DFT results

compound, space group, theory, remark, result
hexagonal V₂TiSe₄Te₂, "P-6m2, no. 187", rev-vdW-DF2, another spin order may be lower, total magnetic moment per formula unit 1.69 μB
cubic perovskite BaCrO₃, "Pm-3m, no. 221", r²SCAN, -, magnetic moment per formula unit 0.00 μB